DFT results

Within DFT (PBEsol), Zn$_{3}$PCl$_{3}$ in Pm is found to have a hole mass (harmonic mean over directions) of 0.387 m_e, a shear modulus (Hill average) of 13.82 GPa, a Young's modulus (Hill average) of 35.81 GPa, a Poisson's ratio (Hill average) of 0.295 and a longitudinal speed of sound in a polycrystal of 3.781 km/s.

SrHfP$_{2}$ in R3m was studied in DFT (r2SCAN), where its interband ε2 (3 eV) equals 6.2 and its interband ε2 (5 eV) equals 9.2.

Fe$_{5}$Ir$_{3}$ in Cmmm was studied in DFT (r2SCAN), where its bulk modulus equals 236 GPa.

Free holes in CaSb$_{2}$O$_{4}$ in C2/m was studied in HSE06 with spin–orbit coupling, where its highest power factor over relaxation time (with a coefficient of at least 100 microvolt per K, 600 K) equals 16 ×10¹⁰ W/(m K² s).

Within DFT (r2SCAN), a (01-12)-oriented surface of boron subphosphide in R-3m (B-terminated, with 2 B beneath) is found to have a surface energy of 2.71 J/m².

Within DFT (r2SCAN), ScAl$_{2}$Ge in P4/mmm is found to have a permittivity at 633 nm (ε1) of -10 and a permittivity at 633 nm (ε2) of 25.

Within r2SCANh, of the electrons alone, at long wavelengths, Li$_{2}$CaSn$_{2}$Te$_{4}$ in R3m is found to have a birefringence of 0.694 and a refractive index of 3.396.

AgBiSF$_{2}$ in Cmcm was studied in DFT (r2SCAN), where its highest polar longitudinal frequency equals 393 cm-1.

Within r2SCAN+rVV10, Cs$_{2}$AgPdCl$_{5}$ in P4/mmm is found to have a field gradient Vzz (Cs) of 4.22 ×10²¹ V/m², a field gradient's asymmetry (Cs) of 0.24, a quadrupole coupling size (Cs) of 0.350 MHz, a highest NQR line (Cs) of 0.074 MHz, a field gradient Vzz (Ag) of -9.52 ×10²¹ V/m² and a field gradient's asymmetry (Ag) of 0.00.

NbNi$_{4}$Ga in C2/m (+1% biaxial strain in the (010) plane) was studied in DFT (LDA), where its computed band gap equals 0.00 eV.

Sr$_{5}$Co$_{2}$F$_{16}$ in Ccce was studied in r2SCAN+U, where its electron density of states mass equals 20 m_e, its effective density of conduction states at 300 K equals 2.2e+21 per cm³, its distance to the next conduction band of its spin equals 0.00 eV, its hole mass equals 36 m_e, its hole density of states mass equals 17 m_e and its effective density of valence states at 300 K equals 1.8e+21 per cm³.

Within DFT (r2SCAN), InGa$_{3}$Al$_{2}$N$_{6}$ in P-4m2 is found to have a density of 5.462 g/cm³, a mean distance to the nearest neighbour of 1.943 Å, a lattice constant a of 3.208 Å, a lattice constant c of 13.65 Å and a mean distance from the In site to its 4 nearest neighbours of 2.127 Å.

Pt$_{2}$ZnSi$_{2}$ in C2/m was studied in DFT (r2SCAN), where its resistivity times mean free path along worst axis equals 21.3 ×10⁻¹⁶ Ω m².

BOF in Pca21 (gap: G0W0, wavelength: 308, thickness: 500) was studied in DFT (r2SCAN), where its computed Kane energy of the transition across the least direct gap equals 0.18 eV.

V5MoSi2 in P-4m2 was studied in PET-MAD-S 1.6 (machine-learned potential), where its elastic constant C44 equals 103.3 GPa, its Poisson's ratio (Hill average) equals 0.276, its longitudinal speed of sound in a polycrystal equals 7.296 km/s, its transverse speed of sound in a polycrystal equals 4.056 km/s and its elastic Debye temperature equals 570.4 K.

AgSc$_{2}$PuO$_{8}$ in C2/m was studied in DFT (r2SCAN), where its formation energy equals -2.45 eV per atom.